Simulation summary

Compound  Space group  Theory  Remark  Result
NaLiVF6  P312  r²SCAN  -  cell volume V (Z = 1) 99.72 Å³
As2 Lu3 Ru3 Si1  P-62m  r²SCAN  -  unit-cell volume (9 atoms) 153.0 Å³
cristobalite-type boron arsenate  -  GGA-PBEsol  -  unit cell volume (Z = 2) 139.3 Å³
Ag1 Cl6 Tl2 Y1  P2₁/c  r2SCAN+rVV10  -  cell volume V (Z = 2) 552.4 Å³
Os1 Te4 W2  P1  r2SCAN+rVV10  -  cell volume 355.3 Å³; number of formula units Z 2
O6 Si2 Ti1  C222  BLYP  -  volume of the unit cell (Z = 2) 292.7 Å³
Mg2GeO4  Imma  r²SCAN  -  unit cell volume 289.0 Å³; number of formula units Z 4
Be1 Ga1 N1 S1  Pca2₁  r²SCAN  -  unit cell volume 202.6 Å³; number of formula units Z 4; volume per atom 12.66 Å³
Pt2 Se6 Ti1  P-3m1  PBE+D3(BJ)  -  cell volume 184.5 Å³; number of formula units Z 1
Ca3 Mn8 O16 Sr1  Pmn2₁  r2SCAN+U  -  cell volume V 619.4 Å³; number of atoms in the cell 56
krypton (Kr)  P6₃/mmc  r2SCAN+D3(BJ)  -  volume of the conventional unit cell 92.63 Å³; number of atoms in the cell 2
Cd1 Ge2 Y2  P4/mbm  r²SCAN  -  unit cell volume 223.5 Å³; number of formula units Z 2
MgYAu2Zn2  P-3m1  AM05  -  conventional cell volume (6 atoms) 110.7 Å³
manganese aluminum (MnAl)  P4/mmm  HSE  doubtful  volume of the conventional unit cell 29.83 Å³; number of formula units Z 1
sodium zinc fluoride (NaZnF₃)  R3c  PET-MAD-S 1.6 (machine-learned potential)  -  cell volume V (hexagonal axes) 357.8 Å³; number of atoms in the cell 30
Al2 Hf1 O6 Sr1  P4/mmm  MACE-MPA-0 (machine-learned potential)  -  unit cell volume 102.9 Å³; number of atoms in the cell 10; volume per atom 10.29 Å³
Ag1 I4 In1  R3  GGA-PBE  -  unit cell volume (hexagonal axes) 3046 Å³; number of formula units Z 9
Sn1 Ta5  Cmmm  r²SCAN  -  unit cell volume 221.3 Å³; number of formula units Z 2
In1 Mn2 O6 Sb1  R3  r2SCAN+U  -  conventional cell volume (hexagonal axes, 30 atoms) 357.9 Å³
C20H17N3O3  P1  rVV10  -  unit-cell volume (Z = 1) 409.8 Å³
F4 Pb2 Se1 Zn1  Pmn2₁  r²SCAN  -  unit-cell volume 603.2 Å³; number of atoms in the cell 32; volume per atom 18.85 Å³
Al1 O4 W1  Cmmm  vdW-DF3-opt2  -  unit-cell volume (Z = 2) 120.8 Å³
Al2 Li2 Rh2 Si1 Zn1  P-4m2  r²SCAN  -  unit cell volume (8 atoms) 104.6 Å³
LiCAF (LiCAF)  -  GGA-PBEsol  -  unit cell volume (18 atoms) 208.8 Å³
magnesium oxide (MgO)  P4₂/mnm  PET-MAD-S 1.6 (machine-learned potential)  -  unit cell volume 98.92 Å³; number of formula units Z 4; volume per atom 12.36 Å³
Rb2NaAlF6  P-3m1  GGA-PBEsol  -  unit cell volume 176.3 Å³; number of formula units Z 1; volume per atom 17.63 Å³
RbK5Te3  C2/c  r2SCAN+rVV10  -  conventional cell volume (Z = 4) 1644 Å³
Al6 As5 P1  C222  r²SCAN  -  conventional cell volume 538.6 Å³; number of formula units Z 2; volume per atom 22.44 Å³
Ba2HgAl2O6  R-3m  PBE+D3  -  cell volume V (hexagonal axes) 566.5 Å³; number of formula units Z 3
In3 P2 Sb1  P3m1  LDA  -  volume of the unit cell 167.0 Å³; number of formula units Z 1
Ba2 O5 Rb1 Ta1  I4/mcm  r²SCAN  -  cell volume (36 atoms) 688.0 Å³
Pb4 S3  C2/m  r²SCAN  -  conventional cell volume 384.1 Å³; number of formula units Z 2